| formula | space group | theory | remark | result |
|---|---|---|---|---|
| Dy2Sc3S6 | P-31c | r²SCAN | - | volume of the unit cell 468.6 Å³; number of atoms in the cell 22 |
| Fe3 Pd4 Pt1 | Pmmm | PET-OMat-S (machine-learned potential) | - | conventional cell volume 114.3 Å³; number of atoms in the cell 8; volume per atom 14.28 Å³ |
| scandium monoxide | Pmmn | r²SCAN | - | conventional cell volume 172.7 Å³; number of formula units Z 6 |
| cesium lead triiodide | Amm2 | MACE-MPA-0 (machine-learned potential) | - | volume of the unit cell (20 atoms) 1022 Å³ |
| rock-salt strontium oxide | - | AM05 | - | volume of the conventional unit cell (8 atoms) 135.9 Å³; volume per atom 16.99 Å³ |
| C5 N1 Ti3 V3 | P4/mmm | HSE12 | - | volume of the conventional unit cell (12 atoms) 109.9 Å³ |
| gallium phosphate | I4̄ | SevenNet-0+D3(BJ) (machine-learned potential) | - | unit cell volume (Z = 2) 177.7 Å³ |
| beta-calcium nitride | - | GGA-PBEsol | - | cell volume V (hexagonal axes, Z = 6) 531.8 Å³ |
| Cu2 Pd5 | C2/m | r²SCAN | - | volume of the conventional unit cell 197.2 Å³; number of atoms in the cell 14; volume per atom 14.08 Å³ |
| Ru2RhB4 | R-3m | r²SCAN | - | unit-cell volume (hexagonal axes) 202.7 Å³; number of formula units Z 3; volume per atom 9.650 Å³ |
| PbReO3 | Imma | r²SCAN | - | unit cell volume (20 atoms) 254.8 Å³ |
| C₁₆H₁₀ZnN₄O₂ | P1̄ | HSE06+D3(BJ) | doubtful: the cell isn't fully relaxed | cell volume V 327.5 Å³; number of atoms in the cell 33; volume per atom 9.925 Å³ |
| KLiSe | P4/nmm | r²SCAN | - | unit cell volume 146.2 Å³; number of atoms in the cell 6 |
| FePd2Au | P4/mmm | r²SCAN | - | volume of the conventional unit cell (Z = 1) 60.20 Å³ |
| Cu2 S1 Se1 Te1 Zr1 | C2/m | HSE | - | volume of the conventional unit cell (Z = 4) 555.5 Å³ |
| Ac1 H1 Li1 Sb1 | P3m1 | r²SCAN | - | conventional cell volume 85.04 Å³; number of formula units Z 1; volume per atom 21.26 Å³ |